HSE06 predicts that Rb₃Tl₃CoF₈ (R-3m) has a maximum absolute local magnetic moment on Co (atomic-sphere integration) of 2.68 μ_B.